Computed values

* Cr2Co [I4/mmm], Mn(Co) defect, 1-in-9 replacement: PBEsol DOS near E_F (about ±0.4 eV) 0.986 states/eV per atom, DOS spin polarization near E_F -3.64 %, largest local magnetic moment (spin contribution) 0.803 μ_B
* Hf2Pd2Ge [P4/mbm]: r2SCAN DOS at the Fermi level 0.34 per eV per atom
* Sr2CoTaO6 [Fm-3m], O vacancy, in the growth that favours it most: r2SCAN with HSE06 band edges (remark: further charges may be stable) formation energy with the Fermi level at midgap 1.21 eV
* Ga5TiO4 [P-1]: r2SCAN magnetic moment per atom 0.0 μB per atom
* Sc5CAs2 [Pbam]: r2SCAN R at λ = 450 nm 39 %, R at λ = 550 nm 28 %, R at λ = 633 nm 35 %, R at λ = 650 nm 36 %
* NbFe4Ru [F-43m]: r2SCAN mean atomic volume 13 A^3/atom
* IrPd3 [Pm-3m]: r2SCAN+SOC DOS near E_F (about ±0.2 eV) 1.219 states/eV per atom
* Sc6C2AsS3 [C2/m]: r2SCAN elastic stiffness constant C44 99.7 GPa, elastic stiffness constant C55 81.3 GPa, elastic stiffness constant C66 77.9 GPa, elastic stiffness constant C15 4.6 GPa, elastic stiffness constant C25 -1.9 GPa, elastic stiffness constant C35 0.9 GPa
* Ga8O5(BO4)(BO3)3 [Cm]: HSE06 HSE06 Fermi surface complexity factor for electrons 1, HSE06 electron effective mass along the lightest direction 0.41 m_e, HSE06 electron effective mass along the heaviest direction 0.47 m_e, HSE06 minimum direct CB1–CB2 splitting near the CBM 1.86 eV, assured electron complexity factor (HSE06) 1, assured m*_DOS,e (HSE06) 0.43 m_e
* ordered Mg0.75Hg0.25Cl2 [R-3m]: r2SCAN+rVV10 shifted to the HSE06 gap refractive index in the long-wavelength limit 1.79, ion-clamped dielectric constant 3.19, index of refraction at 589 nm 1.82, birefringence Δn at long wavelengths 0.046, birefringence (λ = 589 nm) 0.051, reciprocal dispersive power 36
* Sc5Co8Sn3 (210) surface [Pm-3m]: r2SCAN γ_surf 1.9 J m-2
* NiPt6Cu [C2/m]: r2SCAN nearest-neighbour Ni–Pt distance 2.69 Å, nearest-neighbour Pt–Cu distance 2.71 Å
* C49-TiSi2 on InP(110): r2SCAN interfacial energy σ 0.467 J m-2
* Tm10S19 [P42/n]: r2SCAN average Bader volume of Tm 13.9 Å³, average Bader volume of S 22.5 Å³
* Sc8SiAs3Te4 [R-3m]: r2SCAN incompressibility 77 GPa
* Mo3FeB3 [Cmcm]: r2SCAN maximum ρλ over the transport axes 15.3 ×10⁻¹⁶ Ω m², spin polarization P of the electric current -17 %
* ZrSnS3 [Pnma]: r2SCAN incompressibility 23 GPa
* ordered ZrBr1.5Cl1.5 [P-62m]: r2SCAN+rVV10 average net Bader charge per Zr atom 1.93 e, average net Bader charge per Br atom -0.63 e, average net Bader charge per Cl atom -0.66 e
* Zn0.9375Mg0.0625S0.9375Te0.0625/Zn0.9375Mg0.0625Se on ZnSe(001): HSE06 + spin-orbit coupling conduction band offset E_c(Zn0.9375Mg0.0625Se) − E_c(Zn0.9375Mg0.0625S0.9375Te0.0625) -0.169 eV, valence band offset E_v(Zn0.9375Mg0.0625S0.9375Te0.0625) − E_v(Zn0.9375Mg0.0625Se) -0.160 eV, calculated energy gap of Zn0.9375Mg0.0625S0.9375Te0.0625 2.699 eV, calculated energy gap of Zn0.9375Mg0.0625Se 2.371 eV
* Cm(OH)3 [P63/m]: r2SCAN 1s-projected electron count per H site in the occupied bands 0.3, occupied H 1s band center relative to the valence band maximum -5.90 eV
* Pt3Si [P21/m]: r2SCAN bare intraband plasma frequency ħω_p 4.60 eV, unscreened plasma energy (minimum over polarisation directions) 3.83 eV, energy of the lowest plasmon mode 22.74 eV, −ε_1/ε_2 at 633 nm 0.21, solar absorptance of an opaque sample 40 %, luminous transmittance of a 10 nm thick film 26 %
* LaSe2F [P-1]: r2SCAN incompressibility 47 GPa
* Na2AsTe2 [P212121]: r2SCAN+rVV10 energy above hull (E_hull) 0.0 meV atom⁻¹, cohesive energy 2.75 eV/atom, ρ 4.26 g/cm3, ΔH_f (incl. SOC) -0.677 eV/atom
* Nb3Fe8Ir [P3m1]: r2SCAN (remark: metallic, and in good metals electrons carry most of the heat) bulk/shear modulus ratio 2.08, longitudinal wave velocity 5.49 km s⁻¹, shear-wave speed c_s 2.97 km s⁻¹, mean sound velocity v_m 3.32 km s⁻¹, Debye temperature (Θ_D) 417 K, minimum phonon thermal conductivity 1.1 W/(m·K)
* CaInVF6 [P312]: PBEsol lowest ω_opt(Γ) (< 0 if imaginary) 45.40 cm⁻¹
* Hg3Tl4O2 [C2/m]: r2SCAN+rVV10 interband part of Im ε(ω) at a photon energy of 3 eV 13, interband part of Im ε(ω) at a photon energy of 5 eV 5.4
* AgBiF5 [C2/c]: r2SCAN nearest-neighbour Ag–F distance 2.08 Å, nearest-neighbour Bi–F distance 2.21 Å
* K2TeBr4I2 [I4/m], (001) biaxial strain, ε = -1.5%: TPSSh calculated bandgap energy 2.4 eV
* Pd2Pt3Zn3 [Immm]: r2SCAN elastic stiffness constant C11 221 GPa, elastic stiffness constant C12 161 GPa, elastic stiffness constant C13 176 GPa, elastic stiffness constant C22 245 GPa, elastic stiffness constant C23 167 GPa, elastic stiffness constant C33 245 GPa
* hcp Ar [P63/mmc]: HSEsol calculated bandgap energy 10.2 eV; vs measured: Ar (solid, Fm-3m): band gap 14.16 eV (4.2 K, exciton absorption series limit)
* WCr2PtC [P4/mmm]: r2SCAN mean atomic volume 13 A^3/atom
* Mg2Zr3Rh3 [P63/mcm]: r2SCAN maximum ρλ over the transport axes 19.4 ×10⁻¹⁶ Ω m²